Calculated properties

hexagonal Rh<sub>6</sub>ScSiAs<sub>3</sub> [P-6m2] by DFT (r2SCAN) -> real part of the dielectric function at 633 nm 6.3, optical dielectric constant (imaginary part, 633 nm) 22
BaNi2Sn2 [P4/nmm] by DFT (r2SCAN) -> real part of the dielectric function at 633 nm -4.0, optical dielectric constant (imaginary part, 633 nm) 10
AgPtO3 [R-3] by DFT (r2SCAN) -> real part of the dielectric function at 633 nm 3.7, optical dielectric constant (imaginary part, 633 nm) 2.2
trigonal Au<sub>2</sub>Mg<sub>3</sub> [P-3m1] by DFT (r2SCAN) -> real part of the dielectric function at 633 nm -5.5, optical dielectric constant (imaginary part, 633 nm) 23
orthorhombic Ga<sub>2</sub>CuMg<sub>3</sub> [Ibam] by DFT (r2SCAN) -> real part of the dielectric function at 633 nm -7.7, optical dielectric constant (imaginary part, 633 nm) 34
YAuIn2 [I4/mmm] by DFT (r2SCAN) -> real part of the dielectric function at 633 nm -18, optical dielectric constant (imaginary part, 633 nm) 21
tetragonal CuPdBaP<sub>2</sub> [I-4m2] by DFT (r2SCAN) -> real part of the dielectric function at 633 nm 0.69, optical dielectric constant (imaginary part, 633 nm) 11
orthorhombic Zn<sub>6</sub>AgPd<sub>5</sub> [Cmmm] by DFT (r2SCAN) -> real part of the dielectric function at 633 nm -8.7, optical dielectric constant (imaginary part, 633 nm) 8.1